Au6AlP3 (P-1) | r2SCAN+rVV10 | formation enthalpy: -0.03 eV atom⁻¹
Ni2CuB2 (P4/mbm) | r2SCAN | bulk modulus B: 258 GPa
BaNi2Ga (R-3m) | r2SCAN | barium 5d density of states at the Fermi energy per eV per barium atom: 0.30 | nickel 3d density of states at the Fermi energy per eV per nickel atom: 0.46 | gallium 4s density of states at the Fermi energy per eV per gallium atom: 0.024 | gallium 4p density of states at the Fermi energy per eV per gallium atom: 0.41
Zn2TiF8 (C2/m) | r2SCAN | size of the Ti NMR quadrupolar coupling C_Q: 17.7 MHz | max. NQR freq. (Ti): 3.80 MHz
amorphous Sn20.7Ga8.7W4O66.6 | r2SCAN+rVV10 (remark: a learned potential made the glass; this method failed its lab check; its conductivities tend to be low) | 100 K thermal conductivity by the Allen-Feldman (AF) method: 0.378 W/(m K) | 150 K thermal conductivity by the Allen-Feldman (AF) method: 0.507 W/(m K) | 200 K thermal conductivity by the Allen-Feldman (AF) method: 0.598 W/(m K) | 250 K thermal conductivity by the Allen-Feldman (AF) method: 0.663 W/(m K) | 400 K thermal conductivity by the Allen-Feldman (AF) method: 0.768 W/(m K) | 500 K thermal conductivity by the Allen-Feldman (AF) method: 0.801 W/(m K)
Y2Al3 (Cmce) | r2SCAN | reflectivity for light of wavelength 450 nm: 50 % | reflectivity for light of wavelength 550 nm: 50 % | reflectivity for light of wavelength 633 nm: 55 % | reflectivity for light of wavelength 650 nm: 56 %
Rh(NO2)3 (R-3) | r2SCAN | density ρ: 2.88 g/cm³ | energy relative to competing phases: 65 meV per atom | atomization energy per atom: 3.99 eV atom⁻¹
MnP-type tungsten phosphide | r2SCAN | ε_2^inter(3 eV): 16 | ε_2^inter(5 eV): 13
Ta3W (P4/mmm) | r2SCAN | ε_2^inter(0.5 eV): 44 | ε_2^inter(0.75 eV): 13 | ε_2^inter(1 eV): 7.4 | ε_2^inter(1.25 eV): 6.8 | ε_2^inter(1.5 eV): 8.2 | ε_2^inter(2 eV): 12
Ba2SrAl (P4/mmm) | r2SCAN | cell volume per atom: 48.3 Å^3/atom
Li2NiP2S6 (P312) | r2SCAN | average on-site plus induced spin moment μ_s per Ni: 2 Bohr magnetons
polar orthorhombic hafnia-structured HfO2(110)–Ba(110) interface | r2SCAN+rVV10 with HSE06 band edges | Schottky barrier to the conduction band: 1.48 eV